Computed values

At the HSE06 level, SnGe4O10 (P-1) shows a conventional cell volume of 293.7 Å³ and a number of formula units Z of 2. According to r2SCAN+rVV10, ZrBe2C2 (P-3m1) has a unit cell volume (Z = 1) of 47.00 Å³ and a volume per atom of 9.400 Å³. According to r²SCAN, L12 FePt3 (Pm-3m) (remark: not the ground state) has a unit-cell volume (Z = 1) of 58.89 Å³. According to r²SCAN, Co2NiAl4 (R3m) has a volume of the conventional unit cell (hexagonal axes) of 267.3 Å³, a number of atoms in the cell of 21 and a volume per atom of 12.73 Å³. At the PET-OMat-S (machine-learned potential) level, TiPtPdZn (I-4m2) shows a cell volume V (8 atoms) of 119.5 Å³. At the PET-OMat-S (machine-learned potential) level, InGaO3 (P63/mmc) shows a unit cell volume of 120.1 Å³, a number of formula units Z of 2 and a volume per atom of 12.01 Å³. According to r²SCAN, Pt3Cu4Al (R3m) has a unit-cell volume (hexagonal axes) of 324.4 Å³ and a number of formula units Z of 3. At the PET-MAD-S 1.6 (machine-learned potential) level, Al2NP (P4/mmm) shows a volume of the unit cell of 49.38 Å³ and a number of formula units Z of 1. At the r²SCAN level, ScNiPt6 (Fm-3m) shows a conventional cell volume (32 atoms) of 482.2 Å³. At the r2SCAN+rVV10 level, InGeSb (P31) shows a cell volume V (18 atoms) of 546.5 Å³. According to LDA, InGaPSb (P3m1) has a unit cell volume of 104.5 Å³ and a number of formula units Z of 1. According to PBEsol, Ba2NbO4 (I4/mmm) has a unit cell volume of 219.7 Å³ and a number of formula units Z of 2.